Crystal; Symmetry; experimental value; Theory; Result
hexagonal CaPd5; #191; -; DFT (r2SCAN); "energy above the ground-state hull 8 meV atom⁻¹; E_coh per atom 4.14 eV/atom; DOS(EF) 0.89 per eV per atom; γ_band 12.54 mJ/(mol K²); theoretical density 8.85 g/cm^3"
rhombohedral Zr3Ru4Ga; #166; -; DFT (r2SCAN); "energy above the ground-state hull 0.0 meV atom⁻¹; E_coh per atom 6.32 eV/atom; DOS(EF) 0.45 per eV per atom; γ_band 8.48 mJ/(mol K²); theoretical density 9.50 g/cm^3"
tetragonal PdAgSn; #129; -; DFT (r2SCAN); "energy above the ground-state hull 122 meV atom⁻¹; E_coh per atom 3.62 eV/atom; DOS(EF) 0.35 per eV per atom; γ_band 2.49 mJ/(mol K²); theoretical density 10.02 g/cm^3; formation energy per atom including spin-orbit coupling -0.208 eV/atom"
monoclinic CrAs4; #15; -; DFT (r2SCAN); "energy above the ground-state hull 59 meV atom⁻¹; E_coh per atom 3.10 eV/atom; DOS(EF) 0.37 per eV per atom; γ_band 4.35 mJ/(mol K²); theoretical density 5.79 g/cm^3"
monoclinic CrMo2S4; #15; -; DFT (r2SCAN); "energy above the ground-state hull 16 meV atom⁻¹; E_coh per atom 4.68 eV/atom; DOS(EF) 0.19 per eV per atom; γ_band 3.08 mJ/(mol K²); theoretical density 5.30 g/cm^3"
Ba2Au6SnSi; R-3m; -; DFT (r2SCAN); "energy above the ground-state hull 60 meV atom⁻¹; E_coh per atom 3.80 eV/atom; DOS(EF) 0.36 per eV per atom; γ_band 8.5 mJ/(mol K²); theoretical density 10.61 g/cm^3; formation energy per atom including spin-orbit coupling -0.544 eV/atom"
monoclinic Mg4Ga5Al2; #10; -; DFT (r2SCAN); "energy above the ground-state hull 78 meV atom⁻¹; E_coh per atom 2.62 eV/atom; DOS(EF) 0.38 per eV per atom; γ_band 9.9 mJ/(mol K²); theoretical density 4.13 g/cm^3"
monoclinic Au4GeBi2; #11; -; DFT (r2SCAN); "energy above the ground-state hull 66 meV atom⁻¹; E_coh per atom 3.10 eV/atom; DOS(EF) 0.36 per eV per atom; γ_band 5.88 mJ/(mol K²); theoretical density 13.21 g/cm^3; formation energy per atom including spin-orbit coupling 0.082 eV/atom"
monoclinic Ba2Cu2FeO6; #12; -; r²SCAN+U; "energy above the ground-state hull 148 meV atom⁻¹; DOS(EF) 0.22 per eV per atom; γ_band 5.8 mJ/(mol K²); theoretical density 6.01 g/cm^3"
tetragonal Co2ZnGa; #139; -; DFT (r2SCAN); "energy above the ground-state hull 49 meV atom⁻¹; E_coh per atom 3.51 eV/atom; DOS(EF) 0.54 per eV per atom; γ_band 5.12 mJ/(mol K²); theoretical density 8.94 g/cm^3"
Pd5Ag2Zn; I4/mmm; -; DFT (r2SCAN); "energy above the ground-state hull 53 meV atom⁻¹; E_coh per atom 3.63 eV/atom; DOS(EF) 0.62 per eV per atom; γ_band 11.76 mJ/(mol K²); theoretical density 11.06 g/cm^3"
monoclinic Sc4NS; #12; -; DFT (r2SCAN); "energy above the ground-state hull 85 meV atom⁻¹; E_coh per atom 5.33 eV/atom; DOS(EF) 0.35 per eV per atom; γ_band 4.98 mJ/(mol K²); theoretical density 3.39 g/cm^3"
Ti3CS3; P21/m; -; DFT (r2SCAN); "energy above the ground-state hull 50 meV atom⁻¹; E_coh per atom 5.80 eV/atom; DOS(EF) 0.27 per eV per atom; γ_band 4.48 mJ/(mol K²); theoretical density 3.92 g/cm^3"
spinel CuCr2Te4; -; density 6.67 g/cm³ (spinel); r²SCAN+rVV10; "energy above the ground-state hull 0.0 meV atom⁻¹; E_coh per atom 3.48 eV/atom; DOS(EF) 0.33 per eV per atom; γ_band 5.46 mJ/(mol K²); theoretical density 6.51 g/cm^3; formation energy per atom including spin-orbit coupling -0.390 eV/atom"
orthorhombic Ti2MnB2; #71; -; DFT (r2SCAN); "energy above the ground-state hull 79 meV atom⁻¹; E_coh per atom 5.66 eV/atom; DOS(EF) 0.41 per eV per atom; γ_band 4.85 mJ/(mol K²); theoretical density 5.51 g/cm^3"
tetragonal Hf2RhGe2; #127; -; DFT (r2SCAN); "energy above the ground-state hull 33 meV atom⁻¹; E_coh per atom 5.99 eV/atom; DOS(EF) 0.40 per eV per atom; γ_band 4.75 mJ/(mol K²); theoretical density 11.78 g/cm^3; formation energy per atom including spin-orbit coupling -0.803 eV/atom"